First-principles data

| Crystal | Symmetry | Theory | Remark | Result |
|---|---|---|---|---|
| TlBiO4 | Cmmm | SevenNet-0 (machine-learned potential) | doubtful: the cells may differ in a second way, such as a distortion that only some of them made, so their differences needn't come from the stated change | unit cell volume 180.8 Å³; number of atoms in the cell 12 |
| PdPtS2 (palladium platinum sulfide) | P-3m1, trigonal | DFT (r2SCAN) | - | unit cell volume 66.21 Å³; number of formula units Z 1 |
| CuAsSe | Pnma, orthorhombic | DFT (r2SCAN) | - | volume of the unit cell 257.2 Å³; number of formula units Z 4; volume per atom 21.43 Å³ |
| Ba3NiTa2O9 (barium nickel tantalum oxide) | P-3m1, trigonal | hybrid DFT (HSE06) | - | unit-cell volume (15 atoms) 203.1 Å³; volume per atom 13.54 Å³ |
| MnSe2O6 | P21/c | PET-OMat-S (machine-learned potential) | - | volume of the unit cell 264.8 Å³; number of formula units Z 2; volume per atom 14.71 Å³ |
| MnCoB2 (manganese cobalt boride) | Pmn2_1, orthorhombic | CHGNet 0.3.0 (machine-learned potential) | - | cell volume V (8 atoms) 64.32 Å³ |
| Mg3ZnO4 | Pm-3m | DFT (PBE) | - | cell volume V 78.15 Å³; number of formula units Z 1; volume per atom 9.768 Å³ |
| CrSnO4 | I-4m2 | DFT (PBEsol) | - | unit cell volume (12 atoms) 145.3 Å³ |